First-principles data

Au₅Sn₂Ge₂ in C2/m, no. 12 by r2SCAN => mean Bader basin volume (Au) 24.1 Å³, mean Bader basin volume (Sn) 21.3 Å³, mean Bader basin volume (Ge) 16.9 Å³
Cs2CdPH in P21/m by r²SCAN+rVV10 => mean Bader basin volume (Cs) 40.3 Å³, mean Bader basin volume (Cd) 25.4 Å³, mean Bader basin volume (P) 39.7 Å³, mean Bader basin volume (H) 13.6 Å³
Mg₃Pd₂In₄ in C2/m, no. 12 by r2SCAN => mean Bader basin volume (Mg) 8.1 Å³, mean Bader basin volume (Pd) 26.6 Å³, mean Bader basin volume (In) 28.3 Å³
K₂VCl₆ in Immm, no. 71 by r²SCAN+U+rVV10 => mean Bader basin volume (K) 20.9 Å³, mean Bader basin volume (V) 8.2 Å³, mean Bader basin volume (Cl) 28.8 Å³
La₆AgGa₂ in Immm, no. 71 by r2SCAN => mean Bader basin volume (La) 31.2 Å³, mean Bader basin volume (Ag) 38.3 Å³, mean Bader basin volume (Ga) 29.7 Å³
NaGd(NH2)4 in C2/c by r2SCAN => mean Bader basin volume (Na) 9.1 Å³, mean Bader basin volume (Gd) 15.7 Å³, mean Bader basin volume (N) 19.0 Å³, mean Bader basin volume (H) 4.7 Å³
Ca₈BiSb₅ in I4̄, no. 82 by r²SCAN+rVV10 => mean Bader basin volume (Ca) 15.4 Å³, mean Bader basin volume (Bi) 50.9 Å³, mean Bader basin volume (Sb) 49.7 Å³
Zr₂NiPt in P2₁/m, no. 11 by r2SCAN => mean Bader basin volume (Zr) 14.0 Å³, mean Bader basin volume (Ni) 18.1 Å³, mean Bader basin volume (Pt) 25.6 Å³